Calculated properties

tetragonal Al₂ZnAg (P4mm, tetragonal); r2SCAN meta-GGA; per-atom electron population of the occupied Ag(4d) states: 9.8; silver 4d band centre (filled states only, Fermi level at zero): -5.60 eV; per-atom electron population of the occupied Zn(3d) states: 10; zinc 3d band centre (filled states only, Fermi level at zero): -7.83 eV; per-atom electron population of the occupied Al(3p) states: 2.4; aluminum 3p band centre (filled states only, Fermi level at zero): -4.38 eV